Sn2O3 (space group R3m) by HSE → total spin moment 0.00 μB/formula unit
ZrCaGeO5 (space group P-1) by r²SCAN → total spin moment 0.00 μB/formula unit
Sn4RuK2 (space group I4/mcm) by r²SCAN (remark: the magnetic order is undecided) → total spin moment 0.40 μB/formula unit
Ac2NiCoO6 (space group R-3) by r2SCAN+U → total spin moment 3.0 μB/formula unit
V2STe2 (space group P-6m2) by r2SCAN+rVV10 (remark: another spin order may be lower) → total spin moment 3.11 μB/formula unit
Ir5Si3 (space group R-3m) by MS2 → total spin moment 0.00 μB/formula unit
PdMnTe2Se2 (space group P2/m) by DFT-LDA (remark: another spin order may be lower) → total spin moment 2.35 μB/formula unit
Sr4Ti4O11 (space group Pmm2) by r2SCAN+U → total spin moment 1.94 μB/formula unit